First-principles data

Within r2SCAN+U+rVV10, V3Br8 (R-3m) is found to have a spontaneous magnetization of 0.28 T and a DOS spin polarization at EF of 100 %. RhPd5Au6 (Immm) was studied in r2SCAN, where its spontaneous magnetization equals 0.094 T and its DOS spin polarization at EF equals -44 %. Within r2SCAN, Ni4RuPt3 (C2/m) is found to have a spontaneous magnetization of 0.70 T and a DOS spin polarization at EF of -57 %. Within r2SCAN+rVV10, C30H26Cu3N4O10 (P-1) is found to have a spontaneous magnetization of 0.017 T. Mn3OF5 (Cm) was studied in r2SCAN+U, where its spontaneous magnetization equals 0.94 T. C12H24MnN10O10 (P-1) was studied in r2SCAN+rVV10, where its spontaneous magnetization equals 0.12 T. Within r2SCAN+U, NaTlPuCl6 (P-31c) is found to have a spontaneous magnetization of 0.16 T. Within r2SCAN, WFe2Ni6 (C2/m) is found to have a spontaneous magnetization of 0.82 T and a DOS spin polarization at EF of -41 %.